Computed values

Formula, Symmetry, Method, Formation energy E_f calculated with spin–orbit coupling (SOC) [eV/atom], D(EF) with spin-orbit interaction [per eV per atom]
CsCmO3, Pm-3m, r2SCAN, -2.257, 0.70
Cm2TeI2, R-3m, r2SCAN+rVV10, -1.377, 0.33